With r2SCAN+U, we obtain for SrCoF6 [R-3] a C$_{11}$ of 41.2 GPa, a C$_{12}$ of 12.1 GPa, a C$_{13}$ of 15.6 GPa, a C$_{33}$ of 53.7 GPa, a C$_{44}$ of 23.2 GPa and a C$_{14}$ of -8.5 GPa.

With DD-RSH-CAM, we obtain for carbon substituting for zirconium in HZO [Cmmm, no. 65] a ZPL (e⁻ capture at q = +1) of 4.65 eV, a Franck–Condon shift for electron capture at charge +1 of 1.85 eV, an emission peak energy for radiative electron capture in charge state +1 of 2.80 eV and a spectral width of the emission at T = 300 K (e⁻ capture, initial q = +1) of 0.85 eV.

Calculations on AlBiO$_3$ [P4mm, no. 99] with r2SCAN yield a refractive index for light polarized perpendicular to the c axis of 2.386 and a refractive index for polarisation parallel to the c-axis of 2.074.

With r2SCAN, we obtain for Mn$_8$VHf$_3$ [Cm, no. 8] a Hf 5d projected DOS at the Fermi level (states/eV per Hf atom) of 0.56, a V 3d projected DOS at the Fermi level (states/eV per V atom) of 0.59 and a Mn 3d projected DOS at the Fermi level (states/eV per Mn atom) of 0.49.

Calculations on Tm2Ge2O7 [P41212] (at 300 K) with r2SCAN yield a force from third-order IFCs as % of that from second-order IFCs at classical thermal displacements of 14, a Γ$_{4ph}$ as a percentage of Γ$_{total}$ for heat-carrying phonons of 8 and a tunnelling contribution as a percentage of thermal conductivity of 10.

Calculations on the neutral nitrogen vacancy in Be$_2$MgN$_2$ [P-3m1, no. 164] (45-atom host supercell, chemical potentials taken from the elemental phases) with HSE06 (remark: doubtful: it includes the strain energy of another functional's geometry) yield an E$_f$ of 6.38 eV.

With r2SCAN+rVV10, we obtain for Sc4CBr4Cl [C2/m] a width of the hyperbolic frequency range of 0.44 eV and an interband ε$_2$ averaged over 800–2500 nm of 3.9.

Calculations on WAl$_2$N$_4$ [P2$_1$/c, no. 14] with r2SCAN yield a cell volume per atom of 13.1 Å3/atom.

With r2SCAN, we obtain for Tl$_4$Cs$_9$O$_3$ [I23, no. 197] a plasma frequency of 0.49 eV, an rms electron group velocity at E$_F$ of 0.93 ×10⁵ m/s, a ρλ of 202 ×10⁻¹⁶ Ω m² and a spin polarization P of the electric current of 100 %.

Calculations on ZnPtMg$_3$ [Pmmn, no. 59] with r2SCAN yield an imaginary part of the interband dielectric function at 3 eV of 6.7 and an imaginary part of the interband dielectric function at 5 eV of 3.2.

Calculations on PaNiCeS$_4$ [P-1, no. 2] with r2SCAN yield a cell volume per atom of 21.3 Å3/atom.

Calculations on PbGe14Si [P3m1] (at 3 GPa) with r2SCAN yield a lattice constant a of 3.986 Å, a lattice parameter c of 26.40 Å, a theoretical density of 5.723 g/cc, a ⟨d$_{NN}$⟩ of 2.432 Å, a shortest bond length from Pb to its first coordination sphere of 2.592 Å and a first-shell Pb bond distance (max.) of 2.686 Å.

Calculations on In$_2$NbTi$_3$ [P-3m1, no. 164] with r2SCAN yield a ΔE$_f$ of -0.23 eV per atom.

With r2SCAN, we obtain for Ni$_5$O$_6$(10-1) surface [C2/m, no. 12] (Ni$_5$O$_6$-terminated, with Ni$_5$O$_6$ beneath) an isotropic part of the surface stress tensor (positive for tension) of 2.9 N/m.

With PBEsol, we obtain for the (001) surface of NiCu8 [I4/mmm] (7.1 Å film) (remark: doubtful) a DOS near E$_F$ (about ±0.2 eV) of 0.383 states/eV per atom.

With r2SCAN+rVV10, we obtain for NpKRb$_2$S$_4$ [P2/m, no. 10] a ΔE$_f$ of -1.53 eV per atom.

With r2SCAN, we obtain for strontium metasilicate [P2$_1$2$_1$2$_1$, no. 19] a B/G ratio of 1.71, a P-wave velocity V$_P$ of 5.47 km/s, a transverse speed of sound of 3.13 km/s, a Debye velocity of 3.48 km/s, a Debye temp. of 428 K and a minimum lattice contribution to the thermal conductivity of 1.1 W/m·K.

With r2SCAN, we obtain for Hf2Ir3Si [R-3m] a density of states at the Fermi level of 0.44 per eV per atom.

With r2SCAN with HSE06 band edges, we obtain for antisite silicon on the tin sublattice in SnMg$_2$SiP$_4$ [I-4, no. 82] (at the allowed chemical potentials that minimize its formation energy) a formation energy (E$_F$ = E$_g$/2) of 0.19 eV.

With r2SCAN+rVV10, we obtain for Be$_3$ZnTe$_4$ [I-42m, no. 121] a bulk modulus B of 59 GPa.

With r2SCAN with HSE06 band edges, we obtain for interstitial Si in Ca3SiO [Pnma] (in the growth that favours it most) a defect formation energy at the valence band maximum (q = -2) of 2.63 eV.

With r2SCAN, we obtain for Ni$_2$MgO$_3$ [P-3m1, no. 164] a net spin moment of 0.00 μB/atom.

Calculations on a neutral lithium interstitial in Sn$_2$Zn$_3$CdO$_8$ [R-3m, no. 166] (28-atom host supercell, chemical potentials taken from the elemental phases) with WC (remark: doubtful: it includes the strain energy of another functional's geometry) yield an E$_f$ of -0.70 eV.

With r2SCAN shifted to the HSE06 gap, we obtain for In$_2$Zn$_2$O$_5$ [P6$_3$/mmc, no. 194] a calculated absorption threshold measured from the band-gap energy of 0.09 eV, an optical absorption edge at 10 μm⁻¹ (direct transitions only) of 3.41 eV, a direct absorption coefficient at 589 nm of 0.00 per μm and an ideal solar cell efficiency η (thickness L = 0.5 μm, direct absorption) of 11.4 %.

With Stillinger-Weber (force field), we obtain for CdZn2STe2 [I-4m2] (+3% uniaxial strain along [001]) a cell volume per atom of 27.2 Å3/atom.

With MACE-MPA-0 (machine-learned potential), we obtain for Al$_3$InBAs$_5$ [R3m, no. 160] a cell volume per atom of 22.8 Å3/atom.

With HSE06, we obtain for SnSi4O9 [C2] (at 3 GPa) a first-shell O bond distance (max.) of 1.843 Å and a ΔV/V$_0$ of -2.273 %.

With PBEsol, we obtain for ZnNiV$_4$ [P4/mmm, no. 123] a DOS near E$_F$ (about ±0.2 eV) of 0.973 states/eV per atom.

Calculations on CaCo2P2 [I4/mmm] with r2SCAN yield a fractional change in magnetic moment per fractional change in volume of 0.44 and a K of 94.5 GPa.

With r2SCAN+U, we obtain for Ni$_4$SrO$_8$ [R-3m, no. 166] an average Bader volume of Sr of 19.4 Å³, an average Bader volume of Ni of 7.2 Å³ and an average Bader volume of O of 13.2 Å³.

Calculations on TlOsO3 [P-31c] with r2SCAN yield a modulus of rigidity of 19 GPa and a Young's modulus (Y) of 47 GPa.

With N12, we obtain for KNa4CuO2Se [P4/mmm] (remark: without LO-TO splitting) an ω$_{max}$(Γ) of 640 cm⁻¹.